Computed values

Ge₂MnNi₂Y (P-3m1, no. 164) by DFT-r2SCAN → cell volume (Z = 1) 94.14 Å³
ZnCd5Se3Te3 (Pm) by DFT-r2SCAN → cell volume (Z = 1) 370.3 Å³
Nd2Ni9B6 (P6/mmm) by DFT-PBE → cell volume (17 atoms) 198.6 Å³
Br₂Cl₄CsNbRb (I-4m2, no. 119) by DFT-r2SCAN → cell volume (18 atoms) 563.2 Å³
Li₂NaP (Fm-3m, no. 225) by DFT-PBEsol → cell volume (Z = 4) 238.9 Å³
LiNi2 (Imma) by DFT-r2SCAN → cell volume (12 atoms) 127.5 Å³
Pd₃RuSi₄ (Pm, no. 6) by PET-MAD-S 1.6 (machine-learned potential) → cell volume 114.4 Å³, number of formula units Z 1
Al₂GaTi (I4/mmm, no. 139) by DFT-r2SCAN → cell volume (Z = 2) 124.9 Å³